We ran PET-OMat-S (machine-learned potential) on Ga2AlP3O12 in C2 and found that its unit cell volume is 491.2 Å³ and its number of atoms in the cell is 36.
When Ga3P2As in P3m1 is calculated with CHGNet 0.3.0+D3(BJ) (machine-learned potential), the unit cell volume (Z = 1) is 125.3 Å³ and the volume per atom is 20.89 Å³.
We ran PBEsol on GaInSc2N4 in Pmm2 and found that its unit cell volume is 89.27 Å³ and its number of formula units Z is 1.
When alane in R-3c is calculated with PW91, the unit cell volume (hexagonal axes) is 204.2 Å³ and the number of formula units Z is 6.
We ran MS-B86bl on Ga5As4Sb in Imm2 and found that its unit cell volume is 487.9 Å³ and its number of atoms in the cell is 20.
We ran PBEsol on tetragonal Fe4YBaO7 and found that its unit cell volume is 347.2 Å³ and its number of atoms in the cell is 26.
We ran PET-OMat-S (machine-learned potential) on In2AuNi3 in P6/mmm and found that its unit cell volume is 103.2 Å³, its number of formula units Z is 1 and its volume per atom is 17.19 Å³.
We ran mBEEF on Hf2WAl3 in R-3m and found that its unit cell volume (hexagonal axes) is 306.9 Å³ and its number of formula units Z is 3.
We ran HSE06 on RuPdAs in F-43m and found that its unit cell volume is 186.0 Å³, its number of atoms in the cell is 12 and its volume per atom is 15.50 Å³.
When InCuAgNi3 in P3m1 is calculated with MACE-MPA-0 (machine-learned potential), the unit cell volume (6 atoms) is 82.57 Å³.
We ran PBEsol on HfWO5 in Pmn21 and found that its unit cell volume (14 atoms) is 198.2 Å³.
When SnGaPt4Y4 in P4/m is calculated with r2SCAN, the unit cell volume is 215.7 Å³ and the number of atoms in the cell is 10.
We ran r2SCAN+rVV10 on AlB4As3P2 in Fmm2 and found that its unit cell volume is 789.1 Å³ and its number of atoms in the cell is 40.
We ran r2SCAN+rVV10 on alpha-stannous oxide in P4/nmm and found that its unit cell volume (4 atoms) is 68.64 Å³.
We ran r2SCAN on Co5Al in P-62m (remark: doubtful) and found that its unit cell volume is 66.42 Å³, its number of formula units Z is 1 and its volume per atom is 11.07 Å³.
When WMo3O12 in P1 is calculated with PBE+rVV10L+U, the unit cell volume is 214.1 Å³, the number of atoms in the cell is 16 and the volume per atom is 13.38 Å³.
We ran PBEsol on K3Rb3TeS2Se3 in R3 and found that its unit cell volume (hexagonal axes, 36 atoms) is 1281 Å³.
We ran PET-OMat-S (machine-learned potential) on Al3RhNi2 in P4/mmm and found that its unit cell volume is 75.36 Å³ and its number of formula units Z is 1.
When Hf3LaAs4 in P-6m2 is calculated with r2SCAN+rVV10, the unit cell volume (32 atoms) is 693.4 Å³ and the volume per atom is 21.67 Å³.
We ran r2SCAN on Al2W5C3 in R-3m and found that its unit cell volume (hexagonal axes) is 382.8 Å³, its number of formula units Z is 3 and its volume per atom is 12.76 Å³.
When ScPbNaS3 in Imm2 is calculated with r2SCAN, the unit cell volume is 271.1 Å³ and the number of atoms in the cell is 12.
We ran PET-OMAD-S (machine-learned potential) on InMg4AgLa in P4/mmm and found that its unit cell volume (Z = 1) is 170.2 Å³.
We ran r2SCAN on Cu2TaTi in P4/nmm and found that its unit cell volume (8 atoms) is 116.6 Å³.
We ran vdW-DF-C09 on Co3Ta4 in P6/mmm and found that its unit cell volume (7 atoms) is 99.51 Å³ and its volume per atom is 14.22 Å³.
When Ge7Si9 in Pm is calculated with PET-OMat-S (machine-learned potential), the unit cell volume is 347.8 Å³ and the number of atoms in the cell is 16.
We ran SevenNet-0 (machine-learned potential) on Zn2CdMgO4 in P3m1 and found that its unit cell volume (8 atoms) is 107.5 Å³.
When Sn4RbCsCl5Br5 in P1 is calculated with PBE, the unit cell volume is 556.5 Å³ and the number of atoms in the cell is 16.
We ran PBEsol on TiCaH4 in R-3m and found that its unit cell volume (hexagonal axes, 18 atoms) is 164.7 Å³.
When NiMo3 in Pm-3m is calculated with MACE-MPA-0 (machine-learned potential), the unit cell volume (Z = 1) is 57.75 Å³.
When Au2Nb in P6/mmm is calculated with vdW-DF3-opt2, the unit cell volume is 51.51 Å³ and the number of formula units Z is 1.
We ran HSE06 on NaCl-type gallium(II) telluride and found that its unit cell volume (8 atoms) is 201.1 Å³.
When VCrF6Cl2 in Fm-3m is calculated with PBE, the unit cell volume is 516.3 Å³ and the number of formula units Z is 4.